DFT results

ordered Cd0.2Zn0.8Se0.6Te0.4 in C2 was studied in Stillinger-Weber (force field), where its volume of the conventional unit cell equals 519.1 Å³ and its number of atoms in the cell equals 20.